Computed values

- La4GeBi2 (I-42d, no. 122): r2SCAN+rVV10 mean Bader atomic volume of lanthanum 26.1 Å³, mean Bader atomic volume of germanium 36.7 Å³, mean Bader atomic volume of bismuth 43.3 Å³
- Li4CuV5O15Cl (P4): r2SCAN+U mean Bader atomic volume of lithium 3.8 Å³, mean Bader atomic volume of copper 9.2 Å³, mean Bader atomic volume of vanadium 7.6 Å³, mean Bader atomic volume of oxygen 17.9 Å³, mean Bader atomic volume of chlorine 25.0 Å³
- LiK3As2O7 (C222_1, no. 20): r2SCAN mean Bader atomic volume of potassium 19.6 Å³, mean Bader atomic volume of lithium 3.2 Å³, mean Bader atomic volume of arsenic 8.0 Å³, mean Bader atomic volume of oxygen 18.0 Å³
- BaYSn (P4/nmm): r2SCAN mean Bader atomic volume of barium 34.3 Å³, mean Bader atomic volume of yttrium 22.0 Å³, mean Bader atomic volume of tin 57.0 Å³
- PdCo7 (P-6m2, no. 187): r2SCAN mean Bader atomic volume of cobalt 10.8 Å³, mean Bader atomic volume of palladium 14.6 Å³
- mu-Fe7W6: r2SCAN mean Bader atomic volume of tungsten 15.7 Å³, mean Bader atomic volume of iron 11.1 Å³
- Hf2Ni3Ga5 (Cmc21): r2SCAN mean Bader atomic volume of hafnium 14.0 Å³, mean Bader atomic volume of nickel 14.7 Å³, mean Bader atomic volume of gallium 15.0 Å³
- Zn2LaCa2 (P4/mbm, no. 127): r2SCAN mean Bader atomic volume of calcium 17.3 Å³, mean Bader atomic volume of lanthanum 38.6 Å³, mean Bader atomic volume of zinc 35.3 Å³
- Pb4BaS5 (Immm, no. 71): r2SCAN+rVV10 mean Bader atomic volume of barium 25.9 Å³, mean Bader atomic volume of lead 25.0 Å³, mean Bader atomic volume of sulfur 29.7 Å³
- Ga8Ir3Ho3 (Immm, no. 71): r2SCAN mean Bader atomic volume of holmium 16.0 Å³, mean Bader atomic volume of iridium 21.3 Å³, mean Bader atomic volume of gallium 17.0 Å³
- MnYb2S4 (Fd-3m, no. 227): r2SCAN mean Bader atomic volume of ytterbium 14.3 Å³, mean Bader atomic volume of manganese 14.5 Å³, mean Bader atomic volume of sulfur 30.1 Å³
- Y2Nb4Al3C3 (C2/c): r2SCAN mean Bader atomic volume of yttrium 15.1 Å³, mean Bader atomic volume of niobium 15.2 Å³, mean Bader atomic volume of aluminum 21.7 Å³, mean Bader atomic volume of carbon 12.9 Å³
- Zn6Ag5 (Immm, no. 71): r2SCAN mean Bader atomic volume of silver 17.9 Å³, mean Bader atomic volume of zinc 14.3 Å³
- Hf2Pd4Cu3 (C2/m): r2SCAN mean Bader atomic volume of hafnium 12.6 Å³, mean Bader atomic volume of palladium 17.5 Å³, mean Bader atomic volume of copper 13.0 Å³
- TlPt5P (P4/mmm, no. 123): r2SCAN mean Bader atomic volume of platinum 17.3 Å³, mean Bader atomic volume of thallium 15.7 Å³, mean Bader atomic volume of phosphorus 10.7 Å³
- LaH3S3O12 (P6_3, no. 173): r2SCAN mean Bader atomic volume of lanthanum 17.6 Å³, mean Bader atomic volume of hydrogen 2.0 Å³, mean Bader atomic volume of sulfur 3.5 Å³, mean Bader atomic volume of oxygen 16.0 Å³
- GaInCuZr (Pmmm, no. 47): r2SCAN mean Bader atomic volume of zirconium 15.2 Å³, mean Bader atomic volume of copper 16.3 Å³, mean Bader atomic volume of indium 20.3 Å³, mean Bader atomic volume of gallium 18.9 Å³
- Sn2PdBa (Cmcm, no. 63): r2SCAN mean Bader atomic volume of barium 27.8 Å³, mean Bader atomic volume of palladium 24.5 Å³, mean Bader atomic volume of tin 30.0 Å³
- C16H16N2O5S (P2_1, no. 4): r2SCAN+rVV10 mean Bader atomic volume of carbon 9.9 Å³, mean Bader atomic volume of hydrogen 6.0 Å³, mean Bader atomic volume of oxygen 16.4 Å³, mean Bader atomic volume of nitrogen 12.8 Å³, mean Bader atomic volume of sulfur 6.1 Å³
- B2 rhodium aluminide: r2SCAN mean Bader atomic volume of rhodium 21.4 Å³, mean Bader atomic volume of aluminum 5.0 Å³
- Zr3Te4 (C2/m, no. 12): r2SCAN+rVV10 mean Bader atomic volume of zirconium 16.3 Å³, mean Bader atomic volume of tellurium 35.4 Å³
- Al3GaIr2Ca2 (Cm, no. 8): r2SCAN mean Bader atomic volume of calcium 14.3 Å³, mean Bader atomic volume of iridium 36.9 Å³, mean Bader atomic volume of gallium 20.2 Å³, mean Bader atomic volume of aluminum 12.3 Å³
- Co-1212 (CoCu2YSr2O7): r2SCAN+U mean Bader atomic volume of strontium 16.3 Å³, mean Bader atomic volume of yttrium 11.8 Å³, mean Bader atomic volume of copper 9.6 Å³, mean Bader atomic volume of cobalt 10.7 Å³, mean Bader atomic volume of oxygen 13.3 Å³
- Pu3NpK4S8 (R-3m, no. 166): r2SCAN+rVV10 mean Bader atomic volume of potassium 21.0 Å³, mean Bader atomic volume of neptunium 21.2 Å³, mean Bader atomic volume of plutonium 20.9 Å³, mean Bader atomic volume of sulfur 32.7 Å³